First-principles data

crystal & symmetry & case & theory & remark & result \\
\hline
delafossite YCuO2 & R-3m & holes & r2SCAN+SOC & - & thermoelectric power (TEP) at 900 K with doping of 1e+18 per cubic centimetre 890 uV/K; thermoelectric power (TEP) at 900 K with doping of 1e+19 per cubic centimetre 692 uV/K; thermoelectric power (TEP) at 900 K with doping of 1e+20 per cubic centimetre 494 uV/K; thermoelectric power (TEP) at 900 K with doping of 1e+21 per cubic centimetre 295 uV/K \\
tetragonal ordered Hg$_{0.4}$Cd$_{0.4}$Zn$_{0.2}$Te & I$\bar{4}$m2, No. 119 & C$_\text{i}$ center & r2SCAN+rVV10 & - & E$_{bind}$ (single C interstitial) -4.53 eV; partial atomic volume of a single added C atom -6.0 Å^3; change in total magnetization of the cell upon insertion of one C atom 0.00 μB \\
KNaCuCl3 & Cmcm & - & r²SCAN & - & mean Bader charge on potassium atoms 0.87 e; mean Bader charge on sodium atoms 0.88 e; mean Bader charge on copper atoms 0.58 e; mean Bader charge on chlorine atoms -0.78 e \\
MgNi2WO6 & R3 & - & r2SCAN+U & - & CBM effective mass 6.70 m_e \\
HfZr2N & Cmc21 & - & Eliashberg theory (on r2SCAN's linear response, with PBEsol's spin-orbit correction) & - & Sommerfeld coefficient γ (r2SCAN, SOC-corrected where applicable) 7.20 mJ/(mol K²); T$_{c}$ (anisotropic Eliashberg, r2SCAN, any SOC correction included) 0.0 K; electron-phonon coupling strength 0.32; T$_{c}$ (isotropic Migdal–Eliashberg) 0.0 K; λ × mean-squared phonon energy from r2SCAN (SOC correction included, if any) 228 meV²; logarithmic average phonon frequency ω$_{log}$ in r2SCAN, including any spin-orbit correction 20.0 meV \\
trigonal UNaKBr$_{6}$ & P$\bar{3}$1c, No. 163 & - & r2SCAN+U & - & V$_{zz}$(K) -0.078 ×10²¹ V/m²; quadrupole asymmetry parameter for potassium 0.00; K quadrupolar coupling constant C$_{Q}$ (absolute value) 0.113 MHz; highest K NQR frequency 0.057 MHz; V$_{zz}$(Na) 0.073 ×10²¹ V/m²; quadrupole asymmetry parameter for sodium 0.00 \\
DyNiBi & F-43m & (100) surface, ending in half a plane of Ni over DyBi, from the bulk band edges & HSE06 & 4f levels left out & CBM depth below vacuum 3.3 eV \\
NaYb2F7 & Cmm2 & - & r²SCAN & - & mean Bader charge on sodium atoms 0.92 e; mean Bader charge on ytterbium atoms 2.36 e; mean Bader charge on fluorine atoms -0.81 e \\
tetragonal Sn$_{4}$Pd$_{3}$MgCa$_{2}$ & P$\bar{4}$m2, No. 115 & - & r²SCAN & - & unscreened Drude plasma energy 5.19 eV; minimum unscreened plasma energy over polarizations 4.53 eV; ħω of the lowest plasmon 12.60 eV; localized surface plasmon resonance quality factor −ε$_{1}$/ε$_{2}$ at 633 nm 1.2; percentage of solar radiation absorbed by an opaque slab 35 %; light transmittance τ$_{v}$ of a 10 nm layer 52 % \\
tetragonal NbScO$_{4}$ & I4$_{1}$/a, No. 88 & - & GGA-PBEsol & - & mean atomic volume 11 A^3/atom \\
orthorhombic PdPtMgGe & Pmmm, No. 47 & - & SCAN & - & mean density of states in a window of roughly ±0.2 eV centred on E$_{F}$ 0.423 states/eV per atom; avg. Fermi velocity v$_{F}$ 6.508 10⁵ m/s \\
tetragonal CuRu$_{2}$ & I4/mmm, No. 139 & - & GGA-PBEsol & - & bulk resistivity at room temperature 7 μΩ·cm \\
triclinic VCsOBrCl$_{3}$ & P1, No. 1 & (100) in-plane biaxial strain of +2%, no out-of-plane cell relaxation & r²SCAN & - & calculated minimum direct band gap 1.212 eV \\
tetragonal NiCo$_{5}$Fe$_{2}$ & I4/mmm, No. 139 & -2% [001] uniaxial strain & GGA-PBEsol & - & net magnetic moment μ 1.7 μB/atom \\
orthorhombic ZnCo$_{2}$ZrHf & Imm2, No. 44 & - & r²SCAN & - & Curie–Weiss temperature 248 K \\
GaAlAs (10.9% Ga) & F$\bar{4}$3m, No. 216 & statistically disordered mixed crystal & r²SCAN & - & mean nearest-neighbour Ga–As distance 2.46 angstrom; mean nearest-neighbour Al–As distance 2.46 angstrom \\
monoclinic Ga$_{8}$SbBr$_{8}$Cl$_{7}$ & C2, No. 5 & - & rev-vdW-DF2 & - & ΔE$_{f}$ -0.8 eV atom⁻¹ \\
orthorhombic Mo$_{2}$BC & Cmcm, No. 63 & - & r²SCAN & - & average phonon frequency of the Mo atoms 199 cm^-1; average phonon frequency of the B atoms 583 cm^-1; average phonon frequency of the C atoms 578 cm^-1 \\
Rb$_2$Ti(IO$_3$)$_6$ & R-3 & - & r2SCAN shifted to the HSE06 gap & - & real part of the refractive index at 589 nm with the electric field perpendicular to c 2.06; refractive index along the c axis at 589 nm 2.11 \\
orthorhombic TaPaIn$_{2}$O$_{8}$ & Cmmm, No. 65 & - & r²SCAN & - & mean atomic volume 13 A^3/atom \\
orthorhombic As$_{2}$Se$_{5}$ & Fdd2, No. 43 & P$_\text{Se}$ center (next to 1 As and 1 Se), on 1 of 20 sublattice sites & GGA-PBEsol & doubtful & net μ$_{spin}$ per cell 1 μB; maximum spin magnetic moment on a single atom 0.323 μB \\
trigonal InHgTeI & P3m1, No. 156 & ε$_{biax}$ = -1.6% in the (0001) plane & MACE-MPA-0+D3(BJ) (machine-learned potential) & - & mean atomic volume 36 A^3/atom \\
Mo5Sb4 & I4/m & - & r²SCAN & - & incompressibility 120 GPa \\
rhombohedral Al$_{4}$In$_{3}$P$_{3}$As$_{4}$ & R3m, No. 160 & - & GGA-PBEsol & - & min. optical phonon freq. at Γ (imag. as negative) 31.42 cm^-1 \\